Computed values

compound; symmetry; system; method; remark; result; experiment
orthorhombic Co3SiP5; Pmn21; -; r²SCAN; -; V/N 13 Å³/atom; -
BeAlF5; P321; -; r2SCAN, of the electrons alone, at long wavelengths; -; "birefringence 0.006; index of refraction 1.338"; -
orthorhombic ZnO2H2; P212121; -; r2SCAN+D4; -; net spin moment 0.0 Bohr magnetons per atom; -
BaCa2F6; Immm; -; HSE; -; formation energy -4.0 eV/atom; -
orthorhombic KInC2O6; Pbcn; -; r²SCAN; -; formation energy -1.7 eV/atom; -
tetragonal WTiGe2; P4mm; -; PET-MAD-S 1.6 (machine-learned potential); -; formation energy -0.2 eV/atom; -
monoclinic Sn3Ca2O8; C2/m; -; r²SCAN; -; formation energy -2.3 eV/atom; -
MnP-type IrSi; Pnma; (0 0 1)-oriented surface, slab thickness = 9.4 Å; PET-OMat-S (machine-learned potential); -; surface formation energy 1.9 J/m^2; -
cubic Re2TaZr; Fm-3m; -; r²SCAN; -; net spin moment 0.0 Bohr magnetons per atom; -
NiAs-type NiTe; P63/mmc; -; MACE-MPA-0 (machine-learned potential); -; "elastic modulus C44 34.80 GPa; Voigt-Reuss-Hill Poisson ratio ν_VRH 0.331; polycrystalline P-wave velocity 4.120 km/s; shear sound speed (polycrystalline) 2.069 km/s; Debye temperature Θ_D from the average sound velocity 260.1 K"; -
SrMg2Ir2; I4/mmm; -; r²SCAN; -; net spin moment 0.0 Bohr magnetons per atom; -
In3BrCl2; Cm; -; r²SCAN; -; V/N 33 Å³/atom; -
hexagonal VB2; -; -; r²SCAN; -; "density 5.18 g/cm^3; decomposition energy (negative if stable) -68 meV atom⁻¹; cohesion energy 6.46 eV/atom; total density of states (TDOS) at E_F 0.39 per eV per atom"; density = 5.07 g/cm³ (hexagonal, theoretical density), cohesive energy = 438.2 kcal/mol (derived from the formation enthalpy)
CsCl-type AgSc; -; -; GGA-PBE; -; "electronic density of states near the Fermi level (within about 0.2 eV) 0.870 states/eV per atom; ⟨v_F⟩ 4.298 10⁵ m/s; ħω_p (directional average) 4.767 eV; ⟨ρλ⟩ (orientational average) 10.93 10⁻¹⁶ Ω m²"; -
rhombohedral Sc3SbO7; R-3c; -; r²SCAN; -; net spin moment 0.0 Bohr magnetons per atom; -
tetragonal MgLiBN2; I-4m2; -; r²SCAN; without LO-TO splitting; highest Γ-point phonon frequency 1732 cm⁻¹; -
cubic AlZnPt2; Fm-3m; -; r²SCAN; -; formation energy -0.8 eV/atom; -
Al4GeAs2I2; C2221; -; r2SCAN+rVV10; -; "density 3.92 g/cm^3; decomposition energy (negative if stable) 29 meV atom⁻¹; cohesion energy 3.58 eV/atom"; -
rhombohedral BiBa3N; R3m; -; r2SCAN+rVV10; -; formation energy -1.0 eV/atom; -
trigonal AlMgNaF6; P-31c; -; HSE; -; computed minimum direct energy gap 9.94 eV; -
cubic AlMo3; Pm-3m; -; PET-OMat-S (machine-learned potential); -; "G_VRH 45.03 GPa; E_Hill 125.9 GPa; elastic modulus C11 227.8 GPa; elastic modulus C12 192.8 GPa; elastic modulus C44 83.01 GPa; Voigt-Reuss-Hill Poisson ratio ν_VRH 0.397"; -
tetragonal Ga4RhCoSc; P4/mmm; -; r²SCAN; -; formation energy -0.6 eV/atom; -
cubic AlFe2V; Fm-3m; -; PET-OMat-S (machine-learned potential); -; V/N 12 Å³/atom; -
Cs3Sb2I7Br2; C2; -; r²SCAN; -; V/N 47 Å³/atom; -